orthorhombic ZnY2Se (space group Cmcm) was studied in r²SCAN, where its free-carrier plasma frequency equals 3.16 eV, its RMS Fermi velocity equals 3.70 ×10⁵ m/s, its ρ·λ equals 20.2 ×10⁻¹⁶ Ω m², its lowest plasma frequency ω_p equals 2.59 eV, its max. plasma freq. equals 3.48 eV and its resistivity–mean free path product along the best axis equals 18.0 ×10⁻¹⁶ Ω m². tetragonal Zn3BeS4 (space group I-42m) was studied in r²SCAN, where its wavenumber of the lowest-lying optical phonon at the Brillouin zone centre (negative if imaginary) equals 104.7 cm^-1. Within r2SCAN with HSE06 band edges, La_Ba in rhombohedral Al2BaSb2O7 (space group R32) (remark: further charges may be stable) is found to have a no. of unpaired electrons for defect charge +1 of 0.00 and a no. of unpaired electrons for defect charge 0 of 1. Within r²SCAN, monoclinic VU2S6 (space group P2_1/c) is found to have a ⟨q_Bader⟩(U) of 2.15 e, a ⟨q_Bader⟩(V) of 1.55 e and a ⟨q_Bader⟩(S) of -0.98 e.